Computed values

With DFT-r2SCAN, we obtain for Gd3RuO7 in Cmc2_1, #36 an elastic compliance constant s11 at T = 0 K of 5.06 1/TPa, an elastic compliance constant s22 at T = 0 K of 9.12 1/TPa, an elastic compliance constant s33 at T = 0 K of 4.88 1/TPa, an elastic compliance constant s12 at T = 0 K of -2.18 1/TPa, an elastic compliance constant s13 at T = 0 K of -1.78 1/TPa and an elastic compliance constant s23 at T = 0 K of -1.44 1/TPa.
With DFT-r2SCAN, we obtain for 3R-copper scandium oxide an elastic compliance sum S11 + S12 at 0 K of 4.23 1/TPa, an elastic compliance constant s13 at T = 0 K of -1.12 1/TPa and an elastic compliance constant s33 at T = 0 K of 3.18 1/TPa.
With DFT-r2SCAN, we obtain for ordered LiTa0.5Nb0.5O3 in R3, #146 an elastic compliance sum S11 + S12 at 0 K of 4.39 1/TPa, an elastic compliance constant s13 at T = 0 K of -1.24 1/TPa and an elastic compliance constant s33 at T = 0 K of 4.63 1/TPa.
With r²SCAN+rVV10, we obtain for 2H-tungsten disulfide an elastic compliance sum S11 + S12 at 0 K of 3.24 1/TPa, an elastic compliance constant s13 at T = 0 K of -0.66 1/TPa and an elastic compliance constant s33 at T = 0 K of 21.4 1/TPa.
Calculations on SmRhSn in P-62m, #189 with DFT-r2SCAN yield an elastic compliance sum S11 + S12 at 0 K of 19.3 1/TPa, an elastic compliance constant s13 at T = 0 K of -16.3 1/TPa and an elastic compliance constant s33 at T = 0 K of 35.8 1/TPa.
With DFT-r2SCAN, we obtain for YCu2Ge2 in I4/mmm an elastic compliance sum S11 + S12 at 0 K of 5.49 1/TPa, an elastic compliance constant s13 at T = 0 K of -2.26 1/TPa and an elastic compliance constant s33 at T = 0 K of 7.28 1/TPa.
With DFT-r2SCAN, we obtain for tin dioxide in Pbcn, #60 an elastic compliance constant s11 at T = 0 K of 7.26 1/TPa, an elastic compliance constant s22 at T = 0 K of 5.24 1/TPa, an elastic compliance constant s33 at T = 0 K of 3.83 1/TPa, an elastic compliance constant s12 at T = 0 K of -3.02 1/TPa, an elastic compliance constant s13 at T = 0 K of -1.90 1/TPa and an elastic compliance constant s23 at T = 0 K of -0.61 1/TPa.
Calculations on TiSn3O8 in Immm, #71 with DFT-r2SCAN yield an elastic compliance constant s11 at T = 0 K of 3.00 1/TPa, an elastic compliance constant s22 at T = 0 K of 2.70 1/TPa, an elastic compliance constant s33 at T = 0 K of 2.78 1/TPa, an elastic compliance constant s12 at T = 0 K of -1.04 1/TPa, an elastic compliance constant s13 at T = 0 K of -1.05 1/TPa and an elastic compliance constant s23 at T = 0 K of 0.30 1/TPa.